- orthorhombic Li<sub>2</sub>SiSe<sub>3</sub> (Cmc2<sub>1</sub>): DFT-r2SCAN unit cell volume (24 atoms) 553.2 Å³
- tetragonal CuPt<sub>2</sub>Zr (I4/mmm): MS0 unit cell volume 122.5 Å³, number of formula units Z 2, volume per atom 15.31 Å³
- Sr2In6Si (P-3m1): DFT-HSE06 unit cell volume (Z = 1) 246.0 Å³
- tetragonal CoCuNdP<sub>2</sub> (I-4m2): PET-OMat-S (machine-learned potential) unit cell volume (10 atoms) 152.5 Å³
- rhombohedral Ti<sub>2</sub>SnSrO<sub>6</sub> (R3): DFT-PBEsol unit cell volume (hexagonal axes, Z = 3) 416.7 Å³
- tetragonal LaSb<sub>2</sub>O<sub>4</sub>I (P4/mmm): B3LYP+SOC unit cell volume 155.3 Å³, number of formula units Z 1
- Ba2ZnO3 (C2/c): DFT-r2SCAN unit cell volume (48 atoms) 835.7 Å³
- cubic Li<sub>2</sub>NaSb (Fm-3m): DFT-HSE06 unit cell volume (Z = 4) 313.0 Å³
- hexagonal NbVC<sub>2</sub> (P-6m2): HISS unit cell volume 46.29 Å³, number of atoms in the cell 4, volume per atom 11.57 Å³
- Sr2CaMg3 (P4/mmm): revTPSS unit cell volume 205.8 Å³, number of atoms in the cell 6, volume per atom 34.30 Å³
- tetragonal CsBH<sub>4</sub>S<sub>4</sub> (I-4): DFT-r2SCAN unit cell volume 386.6 Å³, number of formula units Z 2
- rhombohedral perovskite NbKO<sub>3</sub>: PET-MAD-S 1.6 (machine-learned potential) unit cell volume (hexagonal axes, 15 atoms) 196.4 Å³, volume per atom 13.09 Å³
- cubic Co<sub>3</sub>TiB (Pm-3m): MACE-MPA-0 (machine-learned potential) unit cell volume (Z = 1) 54.27 Å³
- rhombohedral Tl<sub>3</sub>AsSe<sub>3</sub> (R3m): DFT-PBEsol unit cell volume (hexagonal axes, 21 atoms) 584.3 Å³
- SrNb3O6 (P63/mcm): DFT-r2SCAN unit cell volume 282.8 Å³, number of formula units Z 2
- orthorhombic Ag<sub>2</sub>YF<sub>5</sub> (Pnma): DFT-r2SCAN unit cell volume 442.6 Å³, number of formula units Z 4